Ca2Nb2O7 (space group Fd-3m) by r2SCAN meta-GGA → bulk modulus divided by modulus of rigidity 1.54, longitudinal elastic wave velocity (vl) 8.09 km s⁻¹, transverse acoustic velocity 4.77 km s⁻¹, Debye velocity 5.29 km s⁻¹, Debye temperature 671 K, minimal lattice thermal conductivity (k_min) 1.8 W m-1 K-1
C2H12Ga2N2 (space group P21/c, No. 14), pressure: 2 GPa by HSE06+D3(BJ) → average volume per atom 8.3 Å³/atom
ordered Zr0.5Ti0.5Si0.75Ge0.25Te (space group Cc, No. 9) by DFT (PBEsol) → formation energy -0.77 eV per atom
Rb2VSe3 (space group Cmcm, No. 63) by r2SCAN+rVV10 → average volume per atom 30.7 Å³/atom
NiRuIr6 (space group P4/mmm, No. 123) by r2SCAN meta-GGA → average atomic basin volume of nickel from Bader analysis 9.6 Å3, average atomic basin volume of ruthenium from Bader analysis 12.2 Å3, average atomic basin volume of iridium from Bader analysis 14.7 Å3
PtAu2Zn (space group P4mm, No. 99) by r2SCAN meta-GGA → Pt 5d orbital occupancy per atom 9.2, band center ε_5d − EF of occupied Pt states -3.05 eV, Au 5d orbital occupancy per atom 9.8, band center ε_5d − EF of occupied Au states -4.52 eV, Zn 3d orbital occupancy per atom 10, band center ε_3d − EF of occupied Zn states -7.57 eV
BeBiO3 (space group R3, No. 146) by DFT (PBEsol) → single-crystal elastic constant C44 -0.17 GPa
V2O3F3 (space group Cm, No. 8) by r2SCAN+U+rVV10 → band gap pressure coefficient -29.7 meV/GPa, theoretical band gap volume deformation potential 1.12 eV, theoretical V(∂Eg^dir/∂V) 1.14 eV, volume dependence of the magnetic moment, ∂ln m/∂ln V 0.10, bulk modulus −V(∂P/∂V) 37.6 GPa
Mg2Hg2Zn3Te7 (space group R3m) by PET-OMat-S (machine-learned potential) → frequency of the lowest Γ-point optical mode (negative values denote imaginary frequencies) 15.07 cm-1
La3SiN3Se2 (space group R-3, No. 148) by r2SCAN meta-GGA → electron effective mass m* 2.50 m_e
NbCoRuZn (space group F-43m, No. 216) by r2SCAN meta-GGA → Zn 3d orbital occupancy per atom 9.9, band center ε_3d − EF of occupied Zn states -7.07 eV
AcNiTcO6 (space group P312) by r2SCAN+U → EFG Vzz (Ni) 0.154 ×10²¹ V/m², ηQ(Ni) 0.00, magnitude of e²qQ/h at the Ni site 0.604 MHz, maximum nickel nuclear quadrupole resonance (NQR) frequency 0.302 MHz, EFG Vzz (Ac) -4.97 ×10²¹ V/m², ηQ(Ac) 0.00